Simulation summary

Calculations on ordered Zr₀.₅Ti₀.₅S₃ in Pm with DFT (r2SCAN) yield a powder d_eff of 16.1 pm/V, a largest nonlinear optical coefficient d with fundamental and second harmonic polarised in the same direction of 20.2 pm/V and a Miller's rule coefficient Δ of 0.043 pm/V.